{"compound": "Fe-Ni-Ir-Ga compound FeNiIr4Ga2", "space_group": "P4/mmm", "method": "DFT (r2SCAN)", "unscreened plasma energy of the conduction electrons [eV]": 4.51, "minimum unscreened plasma energy over polarizations [eV]": 4.33, "position of the lowest plasmon resonance [eV]": 20.46, "fraction of incident sunlight absorbed by an opaque specimen [%]": 45, "visible light transmittance of a 10 nm film [%]": 16, "energy width ΔE of the hyperbolic window [eV]": 0.00}
{"compound": "indium oxide (In2O3)", "system": "chlorine interstitial migration, bixbyite, charge state -1", "method": "DFT (r2SCAN)", "remark": "this method missed its lab check", "migration energy for three-dimensional diffusion [eV]": 1.90}
{"compound": "In4SiO8", "space_group": "C2/m", "method": "DFT (PBEsol)", "atomic volume [A^3/atom]": 13.0}
{"compound": "indium selenide chloride (InSeCl)", "space_group": "P21/c", "method": "r²SCAN+rVV10", "energy above the hull (EAH) [meV atom⁻¹]": 0.0, "cohesive energy [eV per atom]": 3.26, "calculated density [g/cm³]": 4.79, "measured": "InSeCl (CdCl2 type, R-3m): density 4.52 g/cm³ (experimental density, not X-ray)"}
{"compound": "MoIn31Sn16SbTe15", "space_group": "P1", "method": "r²SCAN+rVV10", "largest atom-resolved magnetic moment [μB]": 1.65, "μ_0M [T]": 0.00, "energetic preference for ferromagnetism over the lowest-lying alternative ordering [meV per magnetic atom]": -6}
{"compound": "Ca5(BO3)3F", "space_group": "Cm", "system": "fluorine self-interstitial, under the most favorable growth conditions for the defect", "method": "r²SCAN with HSE06 band edges", "remark": "further charges may be stable", "ΔE_f(q = 0) with the Fermi energy at the VBM [eV]": 1.99, "ΔE_f(q = -1) with the Fermi energy at the VBM [eV]": 3.59}
{"compound": "Ca-Au-Ga-Al compound CaAu2GaAl", "space_group": "I-4m2", "method": "PBEsol+D3(BJ)", "atomic volume [A^3/atom]": 19.3}
{"compound": "CrPd4PtP", "space_group": "P4/mmm", "method": "DFT (r2SCAN)", "Cr spin moment magnitude (with SOC) [μB]": 3.42, "total spin magnetic moment with spin-orbit coupling [μB per formula unit]": 3.50}